{"formula": "tetragonal Mg₆PtRh₂", "sg": "P4₂/mnm", "xc": "r²SCAN", "worst-axis ρ_0λ [×10⁻¹⁶ Ω m²]": 15.7}
{"formula": "tetragonal Al₄Au₃InLa₂", "sg": "P-4m2", "xc": "r²SCAN", "Re(ε) at 633 nm": 0.91, "imaginary part of the dielectric function at 633 nm": 16}